Calculated properties

MgCN2 [R-3m] | AFQMC on cohesion (with the RPA's size correction) | E_coh (AFQMC): 5.40 eV per atom | fraction of the cohesive energy due to electron correlation: 38 %
Sr2SiO4 [P-3m1] | AFQMC on cohesion (with the RPA's size correction) | E_coh (AFQMC): 5.866 eV per atom | fraction of the cohesive energy due to electron correlation: 31 %